DFT results

PBE run on Tl3GaF6 in P21/c finished: unit cell volume = 386.4 Å³, number of formula units Z = 2
r2SCAN run on LaYTaNbO8 in P2 finished: unit cell volume (Z = 1) = 156.4 Å³
r²SCAN+rVV10 run on TlSbO3 in P-31m finished: unit cell volume = 228.1 Å³, number of formula units Z = 2, volume per atom = 22.81 Å³
MACE-MPA-0 (machine-learned potential) run on Hf3TiN4 in Pmmm finished: unit cell volume = 89.80 Å³, number of atoms in the cell = 8
AM05 run on TlSrI3 in Cmcm finished: unit cell volume (Z = 4) = 835.5 Å³
r²SCANh run on wolframite-type scandium tantalate in P2/c finished: unit cell volume (12 atoms) = 138.8 Å³, volume per atom = 11.57 Å³
LDA run on Si5C in P3m1 finished: unit cell volume (6 atoms) = 97.81 Å³
HSEsol run on Bi2Mg23Hg8Te31 in Pm finished: unit cell volume (Z = 1) = 2157 Å³, volume per atom = 33.71 Å³
revTPSS run on InAlSb2 in P-4m2 finished: unit cell volume = 128.4 Å³, number of formula units Z = 1, volume per atom = 32.11 Å³
r2SCAN run on Zr4Au3In in P4/mmm finished: unit cell volume = 161.7 Å³, number of atoms in the cell = 8
r²SCAN+D3(BJ) run on AlSe in R3m finished: unit cell volume (hexagonal axes, 12 atoms) = 298.3 Å³
PET-OMat-S (machine-learned potential) run on TaWHf2C4 in C2/m finished: unit cell volume (16 atoms) = 185.2 Å³, volume per atom = 11.57 Å³
r2SCAN run on Ir5Ni in P4/mmm finished: unit cell volume (Z = 1) = 81.64 Å³
PBEsol run on Au2InGaSe2Te2 in C2 finished: unit cell volume = 452.4 Å³, number of formula units Z = 2
PET-OMat-S (machine-learned potential) run on MoZrN2 in P4/mmm finished: unit cell volume (4 atoms) = 44.46 Å³
r2SCAN run on Fe4Co in I4/mmm finished: unit cell volume (Z = 2) = 115.4 Å³
r²SCAN+rVV10 run on Ag4AuBr5 in R3m finished: unit cell volume (hexagonal axes) = 868.8 Å³, number of atoms in the cell = 30, volume per atom = 28.96 Å³
r2SCAN run on ThMnNiSi2 in P4_2/mmc finished: unit cell volume (Z = 2) = 166.5 Å³
r2SCAN run on Cr5CoSi2 in P-4m2 finished: unit cell volume = 90.16 Å³, number of atoms in the cell = 8
PBE run on Co3Au3Sn2 in R-3m (remark: doubtful: it relaxed to a cell whose proportions differ from the given one's by over 8%) finished: unit cell volume (hexagonal axes, 24 atoms) = 423.1 Å³, volume per atom = 17.63 Å³
TPSS run on BaO in P63/mmc finished: unit cell volume = 99.69 Å³, number of atoms in the cell = 4
HSE06 run on rocksalt rubidium chloride in Fm-3m finished: unit cell volume = 295.4 Å³, number of formula units Z = 4
r2SCAN run on LiSn2As2 in R-3m finished: unit cell volume (hexagonal axes) = 359.1 Å³, number of formula units Z = 3
HSE06 run on TaAu in P4/nmm finished: unit cell volume = 70.34 Å³, number of atoms in the cell = 4